DFT results

compound; space group; functional; result
cubic Ba2AgAs; Fm-3m, No. 225; r²SCAN+rVV10; "mean Bader basin volume (Ba) 27.7 Å³; mean Bader basin volume (Ag) 32.5 Å³; mean Bader basin volume (As) 38.8 Å³"
monoclinic Hg2Ge2AsP3; C2, No. 5; DFT (r2SCAN); "mean Bader basin volume (Hg) 25.7 Å³; mean Bader basin volume (Ge) 17.7 Å³; mean Bader basin volume (As) 26.3 Å³; mean Bader basin volume (P) 24.0 Å³"
tetragonal Fe3Si (triiron silicide); I4/mmm, No. 139; DFT (r2SCAN); "mean Bader basin volume (Fe) 10.9 Å³; mean Bader basin volume (Si) 13.5 Å³"
tetragonal Sc5Ir4Pt; P4/mmm, No. 123; DFT (r2SCAN); "mean Bader basin volume (Sc) 9.6 Å³; mean Bader basin volume (Ir) 23.9 Å³; mean Bader basin volume (Pt) 24.4 Å³"
rhombohedral Sc3HfPd4; R-3m, No. 166; DFT (r2SCAN); "mean Bader basin volume (Sc) 11.0 Å³; mean Bader basin volume (Hf) 13.9 Å³; mean Bader basin volume (Pd) 24.4 Å³"
hexagonal Ca2TeS; P63/mmc, No. 194; r²SCAN+rVV10; "mean Bader basin volume (Ca) 14.0 Å³; mean Bader basin volume (Te) 45.5 Å³; mean Bader basin volume (S) 35.4 Å³"
tetragonal Nb9Mn4Ge; I4/mcm, No. 140; DFT (r2SCAN); "mean Bader basin volume (Nb) 17.0 Å³; mean Bader basin volume (Mn) 15.0 Å³; mean Bader basin volume (Ge) 17.6 Å³"
orthorhombic Ni4Pt3; Immm, No. 71; DFT (r2SCAN); "mean Bader basin volume (Ni) 10.1 Å³; mean Bader basin volume (Pt) 16.4 Å³"